DFT results

compound; space group; method; remark; result
tetragonal copper tungsten selenide (Cu2WSe4); P-42m; r2SCAN and r2SCAN+rVV10; signs depend on the cell's orientation; "bare electronic contribution to r41 -1.51 pm/V; bare electronic contribution to r63 -1.09 pm/V"
hexagonal ordered InSe0.75S0.25; P6_3mc; r2SCAN and r2SCAN+rVV10; signs depend on the cell's orientation; "bare electronic contribution to r13 0.38 pm/V; bare electronic contribution to r51 0.41 pm/V; bare electronic contribution to r33 0.03 pm/V"
orthorhombic Mg2GaPN4; Pmn2_1; r2SCAN; signs depend on the cell's orientation; "bare electronic contribution to r13 -0.13 pm/V; bare electronic contribution to r33 0.37 pm/V; bare electronic contribution to r51 -0.14 pm/V; bare electronic contribution to r23 -0.39 pm/V; bare electronic contribution to r42 -0.37 pm/V"
Ba2MgZrS5; Cmc21; r2SCAN and r2SCAN+rVV10; signs depend on the cell's orientation; "bare electronic contribution to r51 0.50 pm/V; bare electronic contribution to r13 0.41 pm/V; bare electronic contribution to r33 0.09 pm/V; bare electronic contribution to r23 -0.10 pm/V; bare electronic contribution to r42 -0.12 pm/V"
Sr7CaPd2O12; R32; r2SCAN; signs depend on the cell's orientation; "bare electronic contribution to r11 -0.12 pm/V; bare electronic contribution to r41 0.00 pm/V"
cubic cadmium monosulfide; F-43m; r2SCAN; signs depend on the cell's orientation; bare electronic contribution to r41 -2.17 pm/V
tetragonal CuGa5S8; P-42m; r2SCAN; signs depend on the cell's orientation; "bare electronic contribution to r41 1.62 pm/V; bare electronic contribution to r63 1.71 pm/V"
monoclinic Ag5AuF4; Cm; r2SCAN; signs depend on the cell's orientation; "bare electronic contribution to r31 -0.72 pm/V; bare electronic contribution to r11 -0.82 pm/V; bare electronic contribution to r53 -0.88 pm/V; bare electronic contribution to r21 0.38 pm/V; bare electronic contribution to r23 -0.31 pm/V; bare electronic contribution to r33 -0.57 pm/V"
monoclinic ordered BeSiAs1.5P0.5; C2; r2SCAN; signs depend on the cell's orientation; "bare electronic contribution to r41 0.78 pm/V; bare electronic contribution to r61 -0.92 pm/V; bare electronic contribution to r12 -0.90 pm/V; bare electronic contribution to r63 0.76 pm/V; bare electronic contribution to r52 0.76 pm/V; bare electronic contribution to r43 0.75 pm/V"
Sn4SeS3; Pm; r2SCAN and r2SCAN+rVV10; signs depend on the cell's orientation; "bare electronic contribution to r33 0.35 pm/V; bare electronic contribution to r11 -0.18 pm/V; bare electronic contribution to r62 -0.29 pm/V; bare electronic contribution to r21 -0.25 pm/V; bare electronic contribution to r13 -0.06 pm/V; bare electronic contribution to r23 -0.13 pm/V"
monoclinic ScSnF7; P2_1; r2SCAN; signs depend on the cell's orientation; "bare electronic contribution to r12 0.05 pm/V; bare electronic contribution to r22 0.05 pm/V; bare electronic contribution to r32 0.03 pm/V; bare electronic contribution to r61 0.05 pm/V; bare electronic contribution to r52 0.03 pm/V; bare electronic contribution to r43 0.03 pm/V"